Computed values

compound	symmetry	functional	hydrostatic bulk modulus [GPa]
IrYbSb	Pnma	r2SCAN	115
Cs3LaI6	P42/m	r²SCAN+rVV10	12.8
AuIrBa3	P21/m	r2SCAN	19.2
Pd4TiZr5	P4/mmm	r2SCAN	129
LaHf2F11	Ibam	r2SCAN	83.8
PtSrBa3	C2/m	r²SCAN+rVV10	12.0
Sn5Te4S	R3m	r²SCAN+rVV10	34.8
Ti4MgSe8	C2/m	r2SCAN	42.8
MnW5Ta6	Immm	r2SCAN	197
ZrAs2Te	Pm	r²SCAN+rVV10	30.0
Zn2SnS4	I-42m	r2SCAN	41.8
AgMo(SO4)2	C2/m	r²SCAN+U	31.1
Ti5FeIr4	P4/mmm	r2SCAN	211
Sr10Si6F	I-42m	r2SCAN	36.7
Bi3O4F	P2/c	r2SCAN	32.1
PrB2O4Cl	P-1	r2SCAN	76.6